DFT results

cubic PtPS (001) surface in P2_13, 8.7 Å slab by r2SCAN => surface energy 0.40 J/m²
Ca2Ag3In2 in C2/m, (100) surface, 15.3 Å film by r2SCAN => surface energy 0.71 J/m²
beta-silver gallate (010) surface, 10.6 Å slab by r²SCAN+rVV10+SOC (remark: doubtful: it includes the strain energy of another functional's geometry) => surface energy 1.36 J/m²
Ca2Pt2Ge in C2/c, (001) surface, ending in half a plane of Ge over Ca by r2SCAN => surface energy 1.06 J/m²
monoclinic Ag2CdSiS3Se (010) surface in Cm, 7.8 Å slab by WC (remark: doubtful: it includes the strain energy of another functional's geometry) => surface energy 0.45 J/m²
double perovskite Sr2InSbO6 (100) surface by r2SCAN => surface energy 1.39 J/m²
tetragonal TaNbZn4Ga2 (111) surface in P4/mmm by r2SCAN => surface energy 1.84 J/m²
Ba3CrSe5 in P63/mcm, (0001) surface by r2SCAN => surface energy 0.53 J/m²